PBEsol run on CaIrRuGe2 [#119], lattice fixed to that of CaCoRuGe2 finished: lowest optical phonon at the zone centre (negative if imaginary) = 116.8 cm⁻¹
r²SCAN run on ZnNbO3F [#12], (100) face, O termination above Zn finished: calculated gap at face = 4.03 eV
r²SCAN run on TiSe on top of AlSb(001) finished: interface energy = 0.54 J/m²
HSE06 run on α-stannous oxide [#129], fluorine-fluorine pair (FO–FO) finished: net spin moment (charge +2) = 0 μB